Computed values

At the r2SCAN meta-GGA level, rhombohedral Sc2NS in R-3m, no. 166 shows a unit-cell volume (hexagonal axes, 12 atoms) of 171.8 Å³.
At the DFT (PBEsol) level, orthorhombic K2CaTe2 in Ibam, no. 72 shows a cell volume V of 834.7 Å³ and a number of atoms in the cell of 20.
According to DFT (PBE), V3CoB2 in Amm2 has a unit-cell volume (Z = 6) of 362.9 Å³.
At the r2SCAN+rVV10 level, rhombohedral Cs3NaPb8O18 in R-3m, no. 166 shows a unit cell volume (hexagonal axes) of 1857 Å³, a number of formula units Z of 3 and a volume per atom of 20.63 Å³.
According to r2SCAN+rVV10, orthorhombic InSbS3 in Pnma, no. 62 has a conventional cell volume of 473.4 Å³, a number of atoms in the cell of 20 and a volume per atom of 23.67 Å³.
At the r2SCAN meta-GGA level, rhombohedral NaYbS2 in R-3m, no. 166 shows a cell volume (hexagonal axes, Z = 3) of 259.6 Å³.
At the r2SCAN meta-GGA level, tetragonal Mg2Zr2PdAuIn2 in P-4m2, no. 115 shows a unit cell volume of 158.1 Å³, a number of formula units Z of 1 and a volume per atom of 19.77 Å³.
According to DFT (PBE), TlCl in Fm-3m has a unit cell volume of 277.3 Å³, a number of formula units Z of 4 and a volume per atom of 34.66 Å³.
At the DFT (PBE) level, cubic uranium trialuminide in Pm-3m, no. 221 shows a conventional cell volume of 78.00 Å³, a number of formula units Z of 1 and a volume per atom of 19.50 Å³.
At the HSE06 hybrid DFT level, hexagonal AuRhO2 in P63/mmc, no. 194 shows a unit cell volume (8 atoms) of 100.7 Å³.
At the r2SCAN+SOC level, hexagonal Ta2P3 in P-6m2, no. 187 shows a cell volume (Z = 1) of 84.55 Å³.
At the r2SCAN+rVV10 level, monoclinic hafnium carbodiimide in P21/c, no. 14 shows a unit cell volume (28 atoms) of 319.5 Å³.
According to MACE-MPA-0+D3(BJ) (machine-learned potential), Ge2SiN4 in I-42d has a unit cell volume (Z = 4) of 304.3 Å³.
At the OFR2 level, tetragonal Cu2ZnCl4 in P-42m, no. 111 shows a unit cell volume (Z = 1) of 144.1 Å³ and a volume per atom of 20.58 Å³.
At the DFT (PBEsol) level, hexagonal TiCr2RuC2 in P63/mmc, no. 194 shows a conventional cell volume (12 atoms) of 122.9 Å³.
According to DFT (PBEsol), Au4Al3 in I4/mmm has a cell volume (14 atoms) of 227.0 Å³.
At the HSE06 hybrid DFT level, monoclinic Cs2KRbAu2P2 in Pm, no. 6 shows a unit cell volume of 266.9 Å³, a number of atoms in the cell of 8 and a volume per atom of 33.36 Å³.
At the r2SCAN meta-GGA level, tetragonal Zr4ON in I41md, no. 109 shows a unit cell volume (Z = 4) of 385.4 Å³.
According to r2SCAN meta-GGA, CaMgNb2O6 in R3 has a unit-cell volume (hexagonal axes) of 356.1 Å³ and a number of formula units Z of 3.
At the EAM (force field) level, A15 Ta3Au in Pm-3n, no. 223 shows a unit-cell volume (8 atoms) of 151.6 Å³.
At the DFT (PBEsol) level, L10 CoPt shows a volume of the conventional unit cell of 25.83 Å³ and a number of atoms in the cell of 2.
According to HSE06 hybrid DFT, Co2MnIn in Fm-3m (remark: doubtful) has a conventional cell volume (16 atoms) of 247.4 Å³.
According to MACE-MPA-0 (machine-learned potential), tetragonal Mn3Ag2Al5 in P4/mmm, no. 123 has a unit cell volume of 145.8 Å³, a number of formula units Z of 1 and a volume per atom of 14.58 Å³.
At the DFT (PBE) level, NiSi2 in Fm-3m shows a volume of the unit cell of 161.5 Å³ and a number of atoms in the cell of 12.